When Zn2AlO2N (Cmc21) is calculated with the Bethe-Salpeter equation for an X-ray absorption spectrum (on r2SCAN's bands), the cross-section at the first peak of the N K edge by the Bethe-Salpeter equation is 1.48 Mb.